DFT results

Q: What does DFT (r2SCAN) give for O6Pb2SbY in #12?
A: The energy of formation is -2.1 eV/atom.

Task: estimate the hybrid DFT (HSE06) result for Hf4MoWSi4 in P4/m.
Answer: energy of formation -0.8 eV/atom

Q: What does AM05 give for Al8AuGa4La2Pt in #139 (remark: doubtful: it includes the strain energy of another functional's geometry)?
A: The energy of formation is -0.6 eV/atom.

Q: What does r2SCAN+rVV10 give for Br6In2KRb3 in #12?
A: The energy of formation is -1.5 eV/atom.

Q: What does hybrid DFT (HSE06) give for lanthanum yttrium oxide (LaYO3) in #73?
A: The energy of formation is -3.6 eV/atom.

Q: What does r2SCANh give for Al8Bi23O48Tl in #1?
A: The energy of formation is -1.7 eV/atom.

Task: estimate the r2SCAN+U result for Mn3Fe2Sn(PO4)6 in P1.
Answer: energy of formation -2.2 eV/atom

Task: estimate the vdW-DF3-opt1 result for S2Se2SnW in #164.
Answer: energy of formation -0.4 eV/atom

In the lab, CIN (R3m) shows a formation enthalpy of 166.2 kJ/mol (298 K).
Task: estimate the DFT (LDA) result for CIN in #160.
Answer: energy of formation 0.4 eV/atom

Q: What does DFT (r2SCAN) give for IrO8Sc2Y in #65?
A: The energy of formation is -2.6 eV/atom.

Task: estimate the DFT (r2SCAN) result for L12 Co3V.
Answer: energy of formation 0.0 eV/atom

Q: What does DFT (LDA) give for Li2MgSe2SnTe2 in #5?
A: The energy of formation is -0.8 eV/atom.

Q: What does r2SCAN+rVV10 give for Ge2Sb2Se5 in #164 (P-3m1 configuration, 43% heteroatomic pairs)?
A: The energy of formation is -0.2 eV/atom.

Q: What does MACE-MPA-0+D3(BJ) (machine-learned potential) give for K2Li2SnTe4 in #42?
A: The energy of formation is -0.8 eV/atom.

Q: What does DFT (r2SCAN) give for AsGd2O2 in #2?
A: The energy of formation is -2.9 eV/atom.

Task: estimate the r2SCAN+rVV10 result for C20H18O8 in P-1.
Answer: energy of formation -0.3 eV/atom